Simulation summary

Calculations on CdCl2 (No. 58) with SCAN yield a unit cell volume of 147.7 Å³, a number of formula units Z of 2 and a volume per atom of 24.62 Å³.
Calculations on CdNbNi2 (No. 123) with DFT (r2SCAN) yield a unit cell volume (Z = 1) of 57.64 Å³.
Calculations on RbLiFeSe2 (I-4m2) with DFT (r2SCAN) yield a unit cell volume of 245.2 Å³, a number of formula units Z of 2 and a volume per atom of 24.52 Å³.
Calculations on MoCoRhCu (I-4m2) with SevenNet-l3i5 (machine-learned potential) yield a unit cell volume (Z = 2) of 103.5 Å³.
With DFT (PBE), we obtain for La3Ni3Si7 (No. 38) a unit cell volume (26 atoms) of 457.9 Å³.
With PBE+D3(BJ), we obtain for HfTaSe4 (No. 10) a unit cell volume of 134.1 Å³ and a number of atoms in the cell of 6.
With hybrid DFT (HSE06), we obtain for C15 Laves phase TaV2 a unit cell volume (Z = 8) of 353.8 Å³.
Calculations on hcp Lu with DFT (r2SCAN) yield a unit cell volume of 58.22 Å³ and a number of atoms in the cell of 2.
Calculations on YCrPt6 (P4/mmm) with DFT (r2SCAN) yield a unit cell volume of 128.5 Å³ and a number of formula units Z of 1.
With DFT (PBEsol), we obtain for Ru2NiGe2Si (No. 156) a unit cell volume of 77.61 Å³ and a number of atoms in the cell of 6.
With DFT (LDA), we obtain for U2RuGa8 (P4/mmm) (remark: not the ground state; doubtful) a unit cell volume (11 atoms) of 190.1 Å³.
Calculations on BaPdSi3 (No. 107) with DFT (PBE) yield a unit cell volume (10 atoms) of 200.7 Å³.
With MS-B86bl, we obtain for Sc2ZrIn (No. 47) a unit cell volume (Z = 1) of 93.60 Å³.
With DFT (r2SCAN), we obtain for MgHfIr2 (No. 225) a unit cell volume of 255.7 Å³ and a number of atoms in the cell of 16.
Calculations on Bi3O2S3 (No. 139) with r²SCAN+D4 yield a unit cell volume of 659.2 Å³ and a number of atoms in the cell of 32.
With DFT (r2SCAN), we obtain for Mg15OsSi16O48 (No. 8) a unit cell volume (160 atoms) of 1317 Å³.